When CuRhBa2As2 in Pmmn is calculated with DFT-r2SCAN, the magnetic moment per atom is 0.05 Bohr magnetons per atom.
We ran DFT-r2SCAN on CdSnP8 in P1 and found that its magnetic moment per atom is 0.00 Bohr magnetons per atom.
We ran DFT-r2SCAN on Fe2HgS4 in I-42m and found that its volume per atom is 22.1 Å3/atom.
We ran DFT-r2SCAN on orthorhombic perovskite TiLaO2N in Imma and found that its volume per atom is 12.2 Å3/atom.
We ran GW (G0W0 from PBE) on CuAu-ordered Ga2PAs in P-4m2 ((001)-plane biaxial strain: -3%) and found that its calculated min. direct gap is 2.095 eV. In the lab, GaP0.5As0.5 (alloy, F-43m) shows a smallest direct gap of 2.04 eV (polycrystal, 1e+17 carriers per cm³, 300 K, electroreflectance).
When PdRh3Ba2H in R3m is calculated with anisotropic Eliashberg theory in PBEsol, the superconducting critical temperature Tc (anisotropic Migdal–Eliashberg) is 0.3 K.
We ran r2SCAN with independent particles and HSE06's gap, at 589 nm on GeCN2 in P2/c and found that its optical birefringence at λ = 589 nm (provided ħω is below the direct bandgap) is 0.962 and its n at 589 nm (for ħω < direct Eg) is 2.22.
We ran DFT-r2SCAN on Co2YB2 in I4/mmm and found that its shear modulus μ is 114.6 GPa and its Young's modulus (Y) is 276 GPa.
When AlThSi2 in P-3m1 is calculated with DFT-r2SCAN, the magnetic moment per atom is 0.00 Bohr magnetons per atom.
We ran HSE06@PBE on a (001)-oriented surface of thenardite (Na2SO4) (thickness t = 12.3 Å) and found that its calculated min. direct gap is 6.647 eV.
When rocksalt ZrN (-3% (001) biaxial strain, out-of-plane dimension fixed) is calculated with CHGNet 0.3.0 (machine-learned potential), the strain energy per atom is 34.03 meV atom⁻¹ and the mean in-plane stress σ∥ (positive = tensile) is -16.59 GPa.
When Sn2Se3 in Pnma is calculated with DFT-PBE, the calculated density is 5.48 g/cm³, the signed distance to the hull of all other phases (positive above) is 6 meV atom⁻¹ and the cohesion energy is 3.22 eV atom⁻¹.
We ran DFT-r2SCAN on Ga in Cmce and found that its lowest Γ-point phonon frequency excluding acoustic modes (imaginary reported as negative) is 67.09 cm^-1.
When WC-type VN is calculated with DFT-PBE, the DOS within ~0.2 eV of EF is 0.157 states/eV per atom, the ⟨vF⟩ is 2.420 10⁵ m/s, the G_Hill is 257.8 GPa, the Young's modulus (Voigt–Reuss–Hill average) is 614.7 GPa, the elastic constant C11 is 618.9 GPa and the elastic constant C12 is 190.7 GPa. Experiment gives VN (NaCl type, Fm-3m) a shear modulus of 142 GPa. Experiment gives VN (cubic, Fm-3m) a Young's modulus of 380 GPa (298 K).
When Cu2BaF8 in I422 is calculated with DFT-HSE06, the calculated minimum vertical gap between the valence and conduction bands is 4.13 eV.
When Na2CoO3 in Cmc21 (transition: Néel) is calculated with r2SCAN fit to orders, mean field, the MFA antiferromagnetic transition temperature T_N by energy-mapping analysis is 1351 K.
When 2H-SnS2 in P-3m1 is calculated with DFT (LDA), the calculated min. direct gap is 1.473 eV. When it is measured, the smallest direct gap is 2.88 eV (CdI2 type, single crystal, forbidden direct transitions, optical absorption).
When NiAs-type NiSb (10 GPa) is calculated with DFT-PBEsol, the ρλ along the c-axis is 10.33 10⁻¹⁶ Ω m².
When Rb2ReCl6 in Fm-3m is calculated with r2SCAN+rVV10, the magnetic moment per atom is 0.00 Bohr magnetons per atom.
We ran r2SCAN+rVV10 on ReP2H8I6 in Fm-3m and found that its volume per atom is 22.6 Å3/atom.
We ran DFT (LDA) on B4 MgSe and found that its calculated energy band gap is 2.40 eV. When MgSe (zinc blende, F-43m) is measured, the band gap is 4.05 eV (300 K).
When Ag3Ta in Pm-3m is calculated with DFT-PBEsol, the lowest Γ-point phonon frequency excluding acoustic modes (imaginary reported as negative) is 72.93 cm^-1.
We ran DFT-PBEsol on SrCa2Zr2O7 in Cmc21 (compare: mixture) and found that its DFT energy gap at the PBEsol level is 3.86 eV.
When CoLi2O3 in C2/m is calculated with r2SCAN+U, the largest local moment is 3.22 μ_B and the magnetisation μ0M is 1.14 T.
When CdHg3Te4 in P-43m is calculated with Stillinger-Weber (force field), the mixing energy relative to CdTe and HgTe in the F-43m structure is 0.013 meV atom⁻¹.
When Ti2Si in I4/mcm is calculated with DFT-r2SCAN, the lowest principal value of ρe-ph at 300 K from the r2SCAN functional is 17.91 μΩ cm.
We ran G0W0 from HSE06 on cubic NiRbF3 and found that its minimum direct quasiparticle gap within a single spin channel (G_0W_0, HSE06 starting point) is 8.90 eV, its spin splitting of the conduction band edge (HSE06+G0W0) is 0.00 eV, its HSE06+G0W0 band gap is 8.88 eV and its energy separation between spin-up and spin-down valence band maxima from one-shot GW on HSE06 is 0.00 eV.
We ran DFT-r2SCAN on Th6SiP7 in R3 and found that its calculated density is 8.29 g/cm³, its signed distance to the hull of all other phases (positive above) is 106 meV atom⁻¹, its cohesion energy is 6.03 eV atom⁻¹ and its electronic density of states at the Fermi level N(EF) is 0.48 per eV per atom.
We ran PET-OMAD-S (machine-learned potential) on BAl2As3 in P3m1 and found that its bulk modulus K is 79 GPa.
When PtRb2Se2 in Immm (temperature: 300, bands: hse06, carriers: holes, doping: 19) is calculated with AMSET (r2SCAN's bands fitted to HSE06's, with spin-orbit coupling), the AMSET p-type PF_best/PF_worst at 300 K and the optimal doping for the best axis is 47.6.
We ran r2SCAN, of the electrons alone, at long wavelengths on BiTeCl in Pnma and found that its optical anisotropy Δn is 1.132 and its optical refractive index is 3.192.
When Pd2GeSb in P-6m2 is calculated with DFT-PBEsol, the magnetic moment per atom is 0.00 Bohr magnetons per atom.